We ran r2SCAN meta-GGA on melt-quenched amorphous Ca70La30 (remark: a learned potential made the glass; some cells are partly ordered; this method failed its lab check) and found that its total thermal conductivity at 300 K is 4.73 W/m·K, its electron thermal conductivity at 300 K is 4.46 W/m·K and its κ_lat at T = 300 K is 0.27 W/m·K.